r²SCAN run on AcReO4F2 (space group P1) finished: distance to the convex hull = 68 meV atom⁻¹, cohesive energy of the solid = 5.93 eV/atom, density = 6.11 g/cm^3, E_form (SOC) = -2.899 eV/atom